Calculations on Sr2FeScO5 in #36 with r2SCAN+U yield an isochoric heat capacity C_V at T = 50 K of 27.9 J/(mol K), an isochoric heat capacity C_V at T = 100 K of 80.1 J/(mol K), an isochoric heat capacity C_V at T = 200 K of 151.2 J/(mol K), an isochoric heat capacity C_V at T = 298 K of 182.7 J/(mol K), an isochoric heat capacity C_V at T = 600 K of 212.4 J/(mol K) and an isochoric heat capacity C_V at T = 1000 K of 219.6 J/(mol K).

With PBEsol+DMFT, we obtain for HfCoZnIn in #44 a Sommerfeld constant of 3.192 mJ/(mol K²).

With r2SCAN+rVV10, we obtain for MgSb2Te4 in #166 a vibrational entropy at 50 K of 58.1 J/(mol K), a vibrational entropy at 100 K of 141.4 J/(mol K), a vibrational entropy at 200 K of 249.9 J/(mol K), a vibrational entropy at 298 K of 317.1 J/(mol K), a vibrational entropy at 600 K of 437.5 J/(mol K) and a vibrational entropy at 1000 K of 526.4 J/(mol K).

Calculations on Nb2B in #58 with PBEsol+DMFT yield a Sommerfeld constant of 5.874 mJ/(mol K²).

With PET-MAD corrected by r2SCAN+rVV10, by thermodynamic integration, we obtain for TlCu2Se2 in #164 a melting point of 684 K, a ΔH_fus (DFT-corrected potential) of 44.5 kJ/mol and a solid-to-liquid volume change predicted by a DFT-corrected ML potential of 4.5 %.

Calculations on YbZr4S8 in #166 with r2SCAN yield an energy above the convex hull of 0.0 meV per atom, a cohesive energy E_c of 5.67 eV atom⁻¹, an electronic DOS g(E_F) of 0.39 per eV per atom, a Sommerfeld parameter γ from the bare DOS at E_F of 11.8 mJ/(mol K²), a ρ of 4.46 g cm⁻³ and a ΔE_f with SOC of -1.951 eV atom⁻¹.

With r2SCAN, we obtain for PrFeSi2 in Cmcm an energy above the convex hull of 0.0 meV per atom, an electronic DOS g(E_F) of 0.38 per eV per atom, a Sommerfeld parameter γ from the bare DOS at E_F of 3.60 mJ/(mol K²), a ρ of 5.81 g cm⁻³ and a net moment of the non-4f electrons of 0.00 μB per formula unit.

Calculations on BiBO3 in #14 with r2SCAN, harmonic, at constant volume yield a lattice specific heat at 298 K in the harmonic approximation (r2SCAN) of 84.0 J/(mol K).

In the lab, AlAs (F-43m) shows a Grüneisen parameter of 0.66 (high-temperature value, thermal expansion) and a heat capacity of 46 J/(mol K) (single crystal). In the lab, AlAs (cubic, F-43m) shows a standard entropy of 60.2 J/(mol K) (298 K). In the lab, AlAs (sphalerite, F-43m) shows a linear thermal expansion coefficient of 5.2 10⁻⁶/K (300 to 1100 K, mean, from lattice parameter data). With PET-OMAD-S (machine-learned potential), we obtain for AlAs in #136 a softest optical mode frequency at q = 0 (negative if unstable) of 30.60 cm⁻¹, an average linear CTE at 300 K of 3.331 ppm/°C, a Grüneisen constant γ at 300 K of 0.396, a Cp (300 K) of 44.46 J/(mol K) and an entropy at 298.15 K of 57.72 J/(mol K).

Calculations on CsLiSO3·2H2O in #8 with r2SCAN yield an isochoric heat capacity C_V at T = 50 K of 53 J/(mol K), an isochoric heat capacity C_V at T = 100 K of 92 J/(mol K), an isochoric heat capacity C_V at T = 200 K of 140 J/(mol K), an isochoric heat capacity C_V at T = 298 K of 175 J/(mol K), an isochoric heat capacity C_V at T = 600 K of 228 J/(mol K) and an isochoric heat capacity C_V at T = 1000 K of 256 J/(mol K).

With r2SCAN, we obtain for LaCu4Au in #216 an energy above the convex hull of 46 meV per atom, a cohesive energy E_c of 4.09 eV atom⁻¹, an electronic DOS g(E_F) of 0.40 per eV per atom, a Sommerfeld parameter γ from the bare DOS at E_F of 5.70 mJ/(mol K²), a ρ of 10.33 g cm⁻³ and a ΔE_f with SOC of -0.270 eV atom⁻¹.

Calculations on TiVCr in #63 with r2SCAN yield an energy above the convex hull of 77 meV per atom, a cohesive energy E_c of 4.21 eV atom⁻¹, an electronic DOS g(E_F) of 1.07 per eV per atom, a Sommerfeld parameter γ from the bare DOS at E_F of 7.59 mJ/(mol K²) and a ρ of 5.85 g cm⁻³.

With PBEsol+DMFT, we obtain for ZrPdAl in P63/mmc a Sommerfeld constant of 3.216 mJ/(mol K²).

Calculations on Mg4CuAu2 in #166 with r2SCAN yield an energy above the convex hull of 25 meV per atom, a cohesive energy E_c of 2.93 eV atom⁻¹, an electronic DOS g(E_F) of 0.28 per eV per atom, a Sommerfeld parameter γ from the bare DOS at E_F of 4.62 mJ/(mol K²), a ρ of 7.14 g cm⁻³ and a ΔE_f with SOC of -0.438 eV atom⁻¹.

Calculations on La2Pt3AgSi4 in #115 with r2SCAN yield an energy above the convex hull of 10 meV per atom, a cohesive energy E_c of 5.67 eV atom⁻¹, an electronic DOS g(E_F) of 0.41 per eV per atom, a Sommerfeld parameter γ from the bare DOS at E_F of 9.7 mJ/(mol K²), a ρ of 9.66 g cm⁻³ and a ΔE_f with SOC of -1.019 eV atom⁻¹.

With PBEsol+DMFT, we obtain for Nb4Ni4SiGe3 in #107 ([110] axis strained uniaxially by -0.75%) a Sommerfeld constant of 30.79 mJ/(mol K²).

Calculations on Ac4PtSe3 in #65 with r2SCAN+rVV10 yield an energy above the convex hull of 14 meV per atom, a cohesive energy E_c of 5.62 eV atom⁻¹, an electronic DOS g(E_F) of 0.62 per eV per atom, a Sommerfeld parameter γ from the bare DOS at E_F of 11.68 mJ/(mol K²), a ρ of 8.79 g cm⁻³ and a ΔE_f with SOC of -1.907 eV atom⁻¹.

With r2SCAN, we obtain for Ca4InSi in #15 an energy above the convex hull of 56 meV per atom, a cohesive energy E_c of 3.02 eV atom⁻¹, an electronic DOS g(E_F) of 0.17 per eV per atom, a Sommerfeld parameter γ from the bare DOS at E_F of 2.34 mJ/(mol K²) and a ρ of 2.71 g cm⁻³.

Calculations on Sc2Ir3Al in #65 with r2SCAN yield an energy above the convex hull of 29 meV per atom, a cohesive energy E_c of 6.58 eV atom⁻¹, an electronic DOS g(E_F) of 0.08 per eV per atom, a Sommerfeld parameter γ from the bare DOS at E_F of 1.20 mJ/(mol K²), a ρ of 12.41 g cm⁻³ and a ΔE_f with SOC of -1.051 eV atom⁻¹.

Calculations on YBiFe2O6 in R3 with r2SCAN+U yield an isochoric heat capacity C_V at T = 50 K of 33 J/(mol K), an isochoric heat capacity C_V at T = 100 K of 86 J/(mol K), an isochoric heat capacity C_V at T = 200 K of 165 J/(mol K), an isochoric heat capacity C_V at T = 298 K of 202 J/(mol K), an isochoric heat capacity C_V at T = 600 K of 236 J/(mol K) and an isochoric heat capacity C_V at T = 1000 K of 244 J/(mol K).

Calculations on TlHfSe2 in P-3m1 with a learned potential, harmonic, on a structure that the potential relaxed and DFT didn't yield a first phononic band gap edge ratio from a machine-learned interatomic potential (upper/lower, 1 when there is no gap) of 1.47, a zero-point energy from a machine-learned potential of 21.3 meV per atom and a MLIP vibrational entropy S_vib at 298 K of 183.6 J/(mol K).

With r2SCAN+rVV10, we obtain for Ag5TeSe2 in #139 an energy above the convex hull of 80 meV per atom, a cohesive energy E_c of 3.00 eV atom⁻¹, an electronic DOS g(E_F) of 0.51 per eV per atom, a Sommerfeld parameter γ from the bare DOS at E_F of 9.68 mJ/(mol K²), a ρ of 8.30 g cm⁻³ and a ΔE_f with SOC of -0.027 eV atom⁻¹.

Calculations on RbCu2NiCl8 in #147 with r2SCAN+U+rVV10 yield an energy above the convex hull of 132 meV per atom, an electronic DOS g(E_F) of 0.48 per eV per atom, a Sommerfeld parameter γ from the bare DOS at E_F of 13.6 mJ/(mol K²) and a ρ of 3.37 g cm⁻³.

Calculations on Y3MgAlS7 in #173 with r2SCAN yield a vibrational entropy at 50 K of 24 J/(mol K), a vibrational entropy at 100 K of 92 J/(mol K), a vibrational entropy at 200 K of 227 J/(mol K), a vibrational entropy at 298 K of 329 J/(mol K), a vibrational entropy at 600 K of 526 J/(mol K) and a vibrational entropy at 1000 K of 676 J/(mol K).

Calculations on BaCe2O4 in #62 with r2SCAN+U yield an isochoric heat capacity C_V at T = 50 K of 39.2 J/(mol K), an isochoric heat capacity C_V at T = 100 K of 86.8 J/(mol K), an isochoric heat capacity C_V at T = 200 K of 136.5 J/(mol K), an isochoric heat capacity C_V at T = 298 K of 154.7 J/(mol K), an isochoric heat capacity C_V at T = 600 K of 169.4 J/(mol K) and an isochoric heat capacity C_V at T = 1000 K of 172.9 J/(mol K).

With r2SCAN+rVV10, we obtain for Sr2EuSe3 in P-3m1 an energy above the convex hull of 8 meV per atom, a cohesive energy E_c of 4.77 eV atom⁻¹, an electronic DOS g(E_F) of 0.12 per eV per atom, a Sommerfeld parameter γ from the bare DOS at E_F of 1.62 mJ/(mol K²) and a ρ of 5.25 g cm⁻³.

Calculations on Sc2Au4ZnSn in #166 with r2SCAN yield an energy above the convex hull of 81 meV per atom, a cohesive energy E_c of 3.93 eV atom⁻¹, an electronic DOS g(E_F) of 0.44 per eV per atom, a Sommerfeld parameter γ from the bare DOS at E_F of 8.24 mJ/(mol K²), a ρ of 11.94 g cm⁻³ and a ΔE_f with SOC of -0.636 eV atom⁻¹.

With r2SCAN, we obtain for Hf3Fe2In in P4/mmm an energy above the convex hull of 70 meV per atom, a cohesive energy E_c of 5.30 eV atom⁻¹, an electronic DOS g(E_F) of 0.57 per eV per atom, a Sommerfeld parameter γ from the bare DOS at E_F of 8.04 mJ/(mol K²), a ρ of 11.79 g cm⁻³ and a ΔE_f with SOC of -0.176 eV atom⁻¹.

With PBEsol+DMFT, we obtain for TaRhRu2 in #119 (with the lattice vectors of TaRhCu2) a Sommerfeld constant of 8.952 mJ/(mol K²).

Calculations on CaNi6Si4 in #187 with r2SCAN yield an energy above the convex hull of 3 meV per atom, a cohesive energy E_c of 5.01 eV atom⁻¹, an electronic DOS g(E_F) of 0.45 per eV per atom, a Sommerfeld parameter γ from the bare DOS at E_F of 11.6 mJ/(mol K²) and a ρ of 6.11 g cm⁻³.

With r2SCAN, we obtain for MnIr3 in #139 an energy above the convex hull of 12 meV per atom, a cohesive energy E_c of 6.39 eV atom⁻¹, an electronic DOS g(E_F) of 0.87 per eV per atom, a Sommerfeld parameter γ from the bare DOS at E_F of 8.24 mJ/(mol K²), a ρ of 18.82 g cm⁻³ and a ΔE_f with SOC of -0.247 eV atom⁻¹.

With r2SCAN, we obtain for Sr2Cu(BO3)2 in P21/c an isochoric heat capacity C_V at T = 50 K of 34 J/(mol K), an isochoric heat capacity C_V at T = 100 K of 89 J/(mol K), an isochoric heat capacity C_V at T = 200 K of 152 J/(mol K), an isochoric heat capacity C_V at T = 298 K of 187 J/(mol K), an isochoric heat capacity C_V at T = 600 K of 239 J/(mol K) and an isochoric heat capacity C_V at T = 1000 K of 260 J/(mol K).